DFT results

Q: What does r2SCAN give for ZrNb2C3 (Immm)?
A: The resistivity times mean free path along worst axis is 12.3 ×10⁻¹⁶ Ω m².

Q: What does r2SCAN give for Hf$_2$MnPd (P4/mmm)?
A: The resistivity times mean free path along worst axis is 14.8 ×10⁻¹⁶ Ω m².

Q: What does r2SCAN give for NiBi2 (C2/m)?
A: The resistivity times mean free path along worst axis is 25.6 ×10⁻¹⁶ Ω m².

Task: estimate the r2SCAN result for Pd$_2$PtAu$_8$ (C2/m).
Answer: resistivity times mean free path along worst axis 15.2 ×10⁻¹⁶ Ω m²

Q: What does r2SCAN give for Y$_4$MgZn$_3$ (Pmmm)?
A: The resistivity times mean free path along worst axis is 16.0 ×10⁻¹⁶ Ω m².

Q: What does r2SCAN give for Ba2Zn2In (C2/m)?
A: The resistivity times mean free path along worst axis is 34.7 ×10⁻¹⁶ Ω m².

Task: estimate the r2SCAN result for Y$_2$Au$_3$Ga$_5$ (Cmc2$_1$).
Answer: resistivity times mean free path along worst axis 63.9 ×10⁻¹⁶ Ω m²

Q: What does r2SCAN give for Ca$_3$PdAg$_2$ (Cmmm)?
A: The resistivity times mean free path along worst axis is 13.3 ×10⁻¹⁶ Ω m².

Q: What does r2SCAN give for ZrPd$_9$Bi$_2$ (P4/mmm)?
A: The resistivity times mean free path along worst axis is 27.5 ×10⁻¹⁶ Ω m².

Q: What does r2SCAN give for PtRhO4 (P2/m)?
A: The resistivity times mean free path along worst axis is 37.5 ×10⁻¹⁶ Ω m² and the spin polarisation of current is -99 %.

Q: What does r2SCAN give for BaSrAu$_2$In$_2$ (P$\bar{3}$m1)?
A: The resistivity times mean free path along worst axis is 21.5 ×10⁻¹⁶ Ω m².

Q: What does r2SCAN give for SrYSi$_3$ (Cmcm)?
A: The resistivity times mean free path along worst axis is 37.6 ×10⁻¹⁶ Ω m².